Computed values

[DFT (LDA)] orthorhombic FeRuO4 in Imm2, orthorhombic (remark: doubtful: it includes the strain energy of another functional's geometry): ΔHf = -1.6 eV per atom
[r2SCAN+rVV10] tetragonal Cu3Sn in I4/mmm, tetragonal: ΔHf = 0.0 eV per atom [measured: Cu3Sn (phase not stated): formation enthalpy -8 kcal/mol (298 K)]
[PET-MAD-S 1.6 (machine-learned potential)] tetragonal TiVMo6 in P4/mmm, tetragonal: ΔHf = -0.1 eV per atom
[MS1] Ti3NbSi2 in Cmmm (remark: doubtful: it includes the strain energy of another functional's geometry): ΔHf = -0.5 eV per atom
[DFT (r2SCAN)] tetragonal LaAg8Zn4 in I4/mmm, tetragonal: ΔHf = -0.2 eV per atom
[DFT (r2SCAN)] cubic ZnMn5S8 in F-43m, cubic: ΔHf = -0.9 eV per atom
[DFT-PBEsol] monoclinic HgZn3SSe3 in Cm, monoclinic: ΔHf = -0.6 eV per atom
[N12] YTi2InC in P4/mmm: ΔHf = -0.4 eV per atom